| Formula | Space group | Case | Functional | Result |
|---|---|---|---|---|
| chalcopyrite InCuS2(1 1 0) slab | - | top layer S, then CuIn | DFT (r2SCAN) | isotropic part of the surface stress tensor (positive for tension) 0.1 N/m |
| orthorhombic Cd2MgTe3 | Cmc21, #36 | uniaxial strain ε = -2.25% along [001] | DFT (r2SCAN) | strain energy 2.862 meV/atom; σ (uniaxial, tension positive) -1.154 GPa |
| monoclinic CaSr2Ba3O6 | C2, #5 | - | hybrid DFT (HSE06) | calculated minimum direct energy gap 3.973 eV |
| orthorhombic KCs5S6 | Amm2, #38 | - | DFT (r2SCAN) | formation energy from the elements -1.13 eV per atom |